Calculated properties

D019 Rh₃Mo (300 K) was studied in DFT-r2SCAN, where its median heat-carrier MFP equals 25 nm, its median velocity of the phonons responsible for heat conduction equals 2.0 km s⁻¹ and its median τ of heat-carrying phonons equals 13 ps.
An yttrium vacancy in gamma-yttrium pyrosilicate was studied in r²SCAN with HSE06 band edges, where its (2-/3-) thermodynamic transition level above the valence band edge equals 2.84 eV and its (2-/3-) thermodynamic transition level below the conduction band edge equals 3.89 eV.
Within r²SCAN with HSE06 band edges, the interface between Y₃Si₅ and Si(111), with segregated Ti (remark: this method failed its lab check) is found to have a φ_Bn of 0.17 eV and a φ_Bp of 0.95 eV.
trigonal Ta₂Ni₄O₉ [P3̄c1] (300 K) was studied in r²SCAN+U, where its lattice contribution to the thermal conductivity equals 8.2 W m⁻¹ K⁻¹, its isotopically pure lattice thermal conductivity equals 8.3 W m⁻¹ K⁻¹, its phonon thermal conductivity for a grain size of 100 nm equals 4.4 W m⁻¹ K⁻¹, its phonon thermal diffusivity equals 2.7 mm²/s, its constant-volume heat capacity equals 3.01 MJ/(m³ K) and its specific-heat-weighted anharmonic phonon linewidth in percent of frequency equals 2.1.
cubic GaAuYLa [F4̄3m] was studied in DFT-r2SCAN (remark: metallic, and in good metals electrons carry most of the heat), where its bulk/shear modulus ratio equals 3.57, its longitudinal acoustic velocity equals 3.46 km s⁻¹, its transverse elastic wave velocity v_t equals 1.56 km s⁻¹, its v_m equals 1.76 km s⁻¹, its θ_D equals 179 K and its minimum lattice contribution to the thermal conductivity equals 0.43 W m⁻¹ K⁻¹.
Within DFT-r2SCAN, tetragonal AuCu₃Ba₂As₄ [P4̄m2] is found to have a D(E_F) with spin-orbit interaction of 0.39 per eV per atom.
orthorhombic MgCaSrAsP [Cmc2₁] was studied in r²SCAN+rVV10 and r²SCAN (remark: signs depend on the cell's orientation), where its piezoelectric charge coefficient d15 equals 0.7 pC/N, its piezoelectric charge coefficient d24 equals 7.6 pC/N, its piezoelectric charge coefficient d31 equals -0.5 pC/N, its piezoelectric charge coefficient d32 equals 13.2 pC/N and its piezoelectric charge coefficient d33 equals -19.0 pC/N.
Within r²SCAN+U, monoclinic NpCs₅O₅ [C2/m] is found to have a N(E_F) of 0.054 per eV per atom.
Within r²SCAN+U, triclinic BaCoS₂O₈ [P1̄] is found to have an electron effective mass along [010] of 35 mₑ.
monoclinic Pr₃Si₂S₈Cl [C2/c] was studied in r²SCAN shifted to the HSE06 gap (remark: 4f levels left out), where its direct-transition absorption onset at α = 1 × 10⁴ cm⁻¹ equals 3.93 eV, its calculated absorption onset relative to the band gap equals 0.18 eV, its direct-transition absorption onset at α = 10 × 10⁴ cm⁻¹ equals 4.24 eV, its α_direct at λ = 589 nm equals 0.00 per μm and its theoretical maximum power conversion efficiency of a 0.5 μm thick solar cell from direct absorption equals 0.1 %.
trigonal VAlInF₆ [P312] was studied in r²SCAN+U, where its mean In on-site force constant equals 23 N/m, its mean Al on-site force constant equals 379 N/m, its mean V on-site force constant equals 252 N/m and its mean F on-site force constant equals 133 N/m.
The (130) surface plane of monoclinic AlFe₇ [C2/m] was studied in DFT-r2SCAN, where its specific surface energy equals 2.54 J m-2.
Within DFT-r2SCAN, Ruddlesden-Popper Ba2SnO4 [I4/mmm] is found to have a ρ_calc of 6.60 g/cm3, a formation energy with respect to competing phases of -30 meV atom⁻¹ and an E_coh per atom of 5.28 eV/atom. Measurements on Ba2SnO4 (I4/mmm) find a density of 6.4 g/cm³ (nanostructure, experimental, nanocrystalline powder, hydrostatic in toluene).
Within r²SCAN+rVV10, the (010) surface plane of orthorhombic CuPrCsTe₃ [Cmcm] is found to have a specific surface energy of 0.30 J m-2.
Ca-Mg metallic glass (30 at.% Mg, balance Ca) was studied in DFT-r2SCAN (remark: a learned potential made the glass), where its phonon heat capacity C_v(100 K) in the harmonic approximation equals 0.532 J/g·K, its phonon heat capacity C_v(150 K) in the harmonic approximation equals 0.617 J/g·K, its phonon heat capacity C_v(200 K) in the harmonic approximation equals 0.653 J/g·K, its phonon heat capacity C_v(250 K) in the harmonic approximation equals 0.671 J/g·K, its phonon heat capacity C_v(300 K) in the harmonic approximation equals 0.682 J/g·K and its phonon heat capacity C_v(400 K) in the harmonic approximation equals 0.692 J/g·K.
a TaSi₂(101̄0) [P6₄22]/CaCrO₄(100) [I4₁/amd] stack was studied in r²SCAN+rVV10 with HSE06 band edges (remark: this method failed a lab check: a barrier's change between two metals on one substrate), where its φ_Bn equals 0.261 eV and its φ_Bp equals 3.30 eV.
Within DFT-PBEsol, tetragonal Ta₂Ti₂N₃ [I4/mmm] is found to have a lowest zone-centre optic mode frequency (negative when imaginary) of 123.2 cm⁻¹, a basal-plane ρ_e-ph at room temperature of 32.20 uOhm cm, a c-axis ρ_e-ph at room temperature of 39.56 uOhm cm, a λ of 0.672 and an electron MFP at room temperature of 3.614 nm.
Within r²SCAN with HSE06 band edges, Tb on Sr's site in Sr2TaN3 [Cmc21] (in the growth that favours it most) (remark: further charges may be stable) is found to have a formation energy at the VBM for charge state +1 of -2.04 eV.
Within DFT-r2SCAN, calcium ferrite-type magnesium aluminum oxide [Pnma] is found to have an average Bader volume of Mg of 4.7 Å^3, an average Bader volume of Al of 3.1 Å^3 and an average Bader volume of O of 12.2 Å^3.
Within r²SCAN+rVV10 with HSE06 band edges, I41/a SrWO4(001) on Pnma Sb2S3(100) is found to have a VBM of the film relative to the substrate of -2.42 eV and a CBM of the film relative to the substrate of 1.75 eV.
Within DFT-r2SCAN, SrAg2In2 [I4/mmm] is found to have an unscreened Drude plasma energy of 5.19 eV, a minimum unscreened plasma energy over polarizations of 4.98 eV, a lowest plasmon frequency of 9.19 eV, a quasi-static Q_LSPR (−ε_1/ε_2) at 633 nm of 0.53, a solar absorptance at zero transmittance of 33 % and a T_vis of a 10 nm film of 28 %.
Within DFT-r2SCAN, tetragonal PdRhMo [I4mm] is found to have a PDOS(E_F) of molybdenum 4d orbitals per eV per atom of Mo of 1.14, a PDOS(E_F) of rhodium 4d orbitals per eV per atom of Rh of 0.89 and a PDOS(E_F) of palladium 4d orbitals per eV per atom of Pd of 0.41.
rhombohedral Ni₃ZnO₇ [R3̄] was studied in DFT-HSE06, where its calculated minimum direct energy gap equals 2.71 eV and its calculated SOC-corrected band gap equals 2.67 eV.
Electron transport in tetragonal In₅AgSe₈ [P4̄2m] was studied in HSE06 with spin–orbit coupling, where its thermopower S with 1e+18 carriers/cm³ at 900 K equals -397 μV/K, its thermopower S with 1e+19 carriers/cm³ at 900 K equals -210 μV/K and its thermopower S with 1e+20 carriers/cm³ at 900 K equals -76 μV/K.